r²SCAN with HSE06 band edges predicts that a Si atom occupying a P lattice site (Si_P) in CaP (calcium monophosphide) [P-62m] (site 2e at 0 0 0.3) has an emission bandwidth at room temperature for hole capture by a center of charge -1 of 0.27 eV. r²SCAN with HSE06 band edges predicts that a Sn atom occupying an In lattice site (Sn_In) in YInF6 [Fm-3m] has an emission bandwidth at room temperature for hole capture by a center of charge -1 of 0.91 eV. r²SCAN with HSE06 band edges predicts that a P atom occupying a Si lattice site (P_Si) in sphene (calcium titanium silicate) [C2/c] (remark: further charges may be stable) has an emission bandwidth at room temperature for hole capture by a center of charge 0 of 0.72 eV. r²SCAN with HSE06 band edges gives interstitial H (H_i) in olivine-type Mg2GeSe4 an emission bandwidth at room temperature for hole capture by a center of charge -1 of 0.43 eV. r²SCAN with HSE06 band edges gives a vacant F site (Va_F) in trirutile-type lithium hexafluorogermanate (site 4f at 0.28 0.28 0) an emission bandwidth at room temperature for hole capture by a center of charge 0 of 1.00 eV. r²SCAN with HSE06 band edges gives a vacant Mg site (Va_Mg) in SrMg3SiN4 [I4_1/a] (site 16f at 0.02 0.41 0.56) a free-to-bound emission linewidth at room temperature (electron capture in charge state -1) of 0.55 eV. hybrid DFT (HSE06) predicts that interstitial N (N_i) in 2H-tungsten disulfide [P6_3/mmc] has a free-to-bound emission linewidth at room temperature (electron capture in charge state 0) of 0.20 eV. r²SCAN with HSE06 band edges predicts that V vacancy in ScVO4 [Cmcm] (remark: further charges may be stable) has an emission bandwidth at room temperature for hole capture by a center of charge -1 of 0.72 eV. r²SCAN with HSE06 band edges gives a C atom occupying an O lattice site (C_O) in boron oxide-II (site 8b at 0.21 0.13 0.35) (remark: further charges may be stable) an emission bandwidth at room temperature for hole capture by a center of charge -2 of 0.98 eV. r²SCAN with HSE06 band edges gives Ti on Al's site in kyanite (Al2SiO5) [P-1] (site 2i at 0.45 0.7 0.7) an emission bandwidth at room temperature for hole capture by a center of charge 0 of 0.79 eV. r²SCAN with HSE06 band edges predicts that a vacant O site (Va_O) in MgZn3O4 [Pmn2_1] (site 2a at 0 0.17 0.62) (remark: further charges may be stable) has an emission bandwidth at room temperature for hole capture by a center of charge 0 of 0.56 eV. r²SCAN with HSE06 band edges predicts that a vacant Se site (Va_Se) in Ga5P3Se3 [Pmm2] (site 1b at 0 0.5 0.26) has an emission bandwidth at room temperature for hole capture by a center of charge -1 of 0.27 eV. r²SCAN with HSE06 band edges predicts that a Cl atom occupying an O lattice site (Cl_O) in Au3ScO6 [P-1] (site 2i at 0.24 0.69 0.15) has an emission bandwidth at room temperature for hole capture by a center of charge 0 of 0.36 eV. r²SCAN+rVV10 with HSE06 band edges predicts that a vacant O site (Va_O) in Sr4Bi2O [I4/mmm] (remark: further charges may be stable; By its imaginary polar vibration the perfect crystal would distort at 0 K, and these numbers are for the undistorted form) has an emission bandwidth at room temperature for hole capture by a center of charge 0 of 0.29 eV. r²SCAN with HSE06 band edges predicts that a K atom occupying a Ba lattice site (K_Ba) in Ba2Sn3O8 [C2/m] has a free-to-bound emission linewidth at room temperature (electron capture in charge state 0) of 0.67 eV. r²SCAN with HSE06 band edges predicts that Si on N's site in alpha-Si3N4 [P31c] (site 2a at 0 0 0.29) (remark: further charges may be stable) has an emission bandwidth at room temperature for hole capture by a center of charge -1 of 0.63 eV.